DFT results

CsLuO2 in P6_3/mmc by r2SCAN+rVV10 → average volume per atom 17.5 Å^3/atom
CaV2PdO8 in P-3 by DFT (r2SCAN) (remark: doubtful: two programs disagree under PBEsol) → n_e − n_o -0.253
LaSc2Al in P4/mmm by DFT (r2SCAN) → lanthanum 5d occupation number per atom 2.7, occupied La 5d band center relative to the Fermi level -1.07 eV, lanthanum 4f occupation number per atom 0.1, occupied La 4f band center relative to the Fermi level -0.61 eV, scandium 3d occupation number per atom 1.8, occupied Sc 3d band center relative to the Fermi level -1.22 eV
Ti4Sb3 in I-43d by DFT (r2SCAN) → ΔE_f -0.54 eV per atom
Cu2OF2 in C2/c by r2SCAN+U+rVV10 → D_calc 5.48 g/cm3, energy above the lowest-energy combination of other phases -4 meV/atom
Fr2NaAcBr6 in Fm-3m by r2SCAN+rVV10 → actinium 6d occupation number per atom 1.7, actinium 5f occupation number per atom 0.5, occupied Ac 5f band center relative to the valence band maximum -0.63 eV, bromine 4p occupation number per atom 5.5, occupied Br 4p band center relative to the valence band maximum -0.86 eV
SrAu2F12 in P-4m2, holes by HSE06 + spin-orbit coupling (remark: The holes are so heavy that they may hop rather than move in bands, which the calculation assumes) → Seebeck coefficient α for a doping density of 1e+18/cm³ at 900 K 814 μV/K, Seebeck coefficient α for a doping density of 1e+19/cm³ at 900 K 616 μV/K, Seebeck coefficient α for a doping density of 1e+20/cm³ at 900 K 417 μV/K, Seebeck coefficient α for a doping density of 1e+21/cm³ at 900 K 219 μV/K
Ca3SiO in Imma, La on Ca's site, site 4e at 0 0.25 0.04 by hybrid DFT (HSE06) → (1+/0) charge transition level above the VBM 0.59 eV, (1+/0) charge transition level below the CBM 0.00 eV
LiSrHg2F8 in P-1 by DFT (r2SCAN) → ΔE_f -2.36 eV per atom
Y3IrIn3Si2 in P-62m by DFT (r2SCAN) → modulus of rigidity (G) 64.1 GPa, modulus of elasticity 157 GPa, Poisson ratio (ν) 0.23, D_calc 7.35 g/cm3, bulk modulus of elasticity 95.6 GPa, A^U 0.17
W2GeSi3 in Pmma by HSE06 with spin-orbit coupling → HSE06 band gap including spin–orbit coupling 0.00 eV
Na2(SH)(SeH) in Pmc2_1 by DFT (r2SCAN) → ΔE_f -0.75 eV per atom
Ba6Nb5S17 in P1 by r2SCAN+rVV10 → B_0 45 GPa
BaNdGaO4 in P212121, F on O's site, site 4a at 0.24 0.45 0.3 by r2SCAN with HSE06 band edges (remark: further charges may be stable) → no-phonon line energy for hole trapping by the defect in charge state -1 3.75 eV, reorganisation energy λ for hole capture by a centre of charge -1 1.92 eV, E_em (radiative h⁺ capture, initial charge -1) 1.83 eV, emission linewidth at room temperature for hole capture by the -1 charge state 0.79 eV
RhPt in I4_1/amd, neutral platinum vacancy defect, cell size N_atoms = 32 by DFT (r2SCAN) → electronic DOS in a window of about ±0.4 eV centered on the Fermi energy 1.500 states/eV per atom
Sr2RhGe in R3m by r2SCAN+rVV10 → bare Drude plasma energy 4.04 eV, lowest of the three principal unscreened plasma energies 2.13 eV, lowest-energy plasmon 10.43 eV, −Re(ε)/Im(ε) at a wavelength of 633 nm 0.48, solar absorptance at zero transmittance 43 %, light transmittance τ_v of a 10 nm layer 49 %
Ir(001) on InTaO4(010) by r2SCAN+rVV10 (remark: this method failed a lab check: a work of adhesion's change between two substrates) → work of separation 1.82 J/m2, work of adhesion (capped at twice the metal surface energy) 1.82 J/m2, contact angle 119 degrees
L12 Ni3Sn in Pm-3m, (110) surface, ending in NiSn over 2 Ni by DFT (r2SCAN) → vacuum work function 4.41 eV
Ba2LaSnSe5 in Cmc21 by r2SCAN+rVV10 → B_0 36 GPa
HfCu4Be in R3m by DFT (r2SCAN) → absorptive part of the interband relative permittivity at 0.5 eV 1.3, absorptive part of the interband relative permittivity at 0.75 eV 16, absorptive part of the interband relative permittivity at 1 eV 48, absorptive part of the interband relative permittivity at 1.25 eV 73, absorptive part of the interband relative permittivity at 1.5 eV 60, absorptive part of the interband relative permittivity at 2 eV 28
SrCaPd4In2 in P-6m2 by DFT (r2SCAN) → mean Sr Bader volume 19.8 Å3, mean Ca Bader volume 13.7 Å3, mean Pd Bader volume 24.4 Å3, mean In Bader volume 22.9 Å3
URh6Pb in P4/mmm by DFT (r2SCAN) → density of states at the Fermi level 0.78 per eV per atom
Ca2DyO3 in P-3m1 by DFT (PBEsol) → D_calc 5.930 g/cm3, average nearest-neighbor distance 2.378 Å, a 3.357 Å, lattice parameter c 8.337 Å, Dy-site bond length averaged over the 6 nearest neighbours 2.385 Å
BaMgB2O5 in C2, -0.5% biaxial strain parallel to (100) by hybrid DFT (HSE06) → lowest zone-center optical phonon frequency (negative if imaginary) 105.5 cm⁻¹